compound; space group; functional; result
cubic Fe₂HfSn; Fm3̄m; r2SCAN meta-GGA; "Drude plasma energy ħΩ_p 2.57 eV; r.m.s. Fermi speed 2.68 ×10⁵ m/s; ρλ 22.0 ×10⁻¹⁶ Ω m²"
orthorhombic Mg₂Zn₄Ga₅; Immm; r2SCAN meta-GGA; "Drude plasma energy ħΩ_p 7.37 eV; r.m.s. Fermi speed 10.7 ×10⁵ m/s; ρλ 10.4 ×10⁻¹⁶ Ω m²; lowest plasma frequency ω_p 6.43 eV; largest principal value of ω_p 8.49 eV; resistivity × MFP along the best axis 8.40 ×10⁻¹⁶ Ω m²"
orthorhombic Ba₃Mg₂In; Cmmm; r2SCAN meta-GGA; "Drude plasma energy ħΩ_p 3.18 eV; r.m.s. Fermi speed 4.59 ×10⁵ m/s; ρλ 23.6 ×10⁻¹⁶ Ω m²; lowest plasma frequency ω_p 2.91 eV; largest principal value of ω_p 3.56 eV; resistivity × MFP along the best axis 19.6 ×10⁻¹⁶ Ω m²"
hexagonal Nb₄ZnC₂S; P6̄m2; r2SCAN meta-GGA; "Drude plasma energy ħΩ_p 4.01 eV; r.m.s. Fermi speed 4.25 ×10⁵ m/s; ρλ 13.8 ×10⁻¹⁶ Ω m²; lowest plasma frequency ω_p 3.69 eV; largest principal value of ω_p 4.16 eV; resistivity × MFP along the best axis 12.9 ×10⁻¹⁶ Ω m²"
rhombohedral Sc₄Cu₂ZnGa; R3̄m; r2SCAN meta-GGA; "Drude plasma energy ħΩ_p 4.06 eV; r.m.s. Fermi speed 4.21 ×10⁵ m/s; ρλ 13.3 ×10⁻¹⁶ Ω m²; lowest plasma frequency ω_p 4.06 eV; largest principal value of ω_p 4.08 eV; resistivity × MFP along the best axis 13.1 ×10⁻¹⁶ Ω m²"
orthorhombic FrEuMnSe₃; Cmcm; r²SCAN+rVV10; "Drude plasma energy ħΩ_p 1.29 eV; r.m.s. Fermi speed 1.87 ×10⁵ m/s; ρλ 61.7 ×10⁻¹⁶ Ω m²; lowest plasma frequency ω_p 0.31 eV; largest principal value of ω_p 1.77 eV; resistivity × MFP along the best axis 31.7 ×10⁻¹⁶ Ω m²"
trigonal Mg₆Ag₁₀Zn; P3̄1m; r2SCAN meta-GGA; "Drude plasma energy ħΩ_p 6.78 eV; r.m.s. Fermi speed 10.1 ×10⁵ m/s; ρλ 11.6 ×10⁻¹⁶ Ω m²; lowest plasma frequency ω_p 6.77 eV; largest principal value of ω_p 6.78 eV; resistivity × MFP along the best axis 11.4 ×10⁻¹⁶ Ω m²"
rhombohedral ErMo₆Se₈; R3̄; r2SCAN meta-GGA; "Drude plasma energy ħΩ_p 1.25 eV; r.m.s. Fermi speed 1.54 ×10⁵ m/s; ρλ 51.4 ×10⁻¹⁶ Ω m²; lowest plasma frequency ω_p 0.86 eV; largest principal value of ω_p 1.79 eV; resistivity × MFP along the best axis 25.4 ×10⁻¹⁶ Ω m²"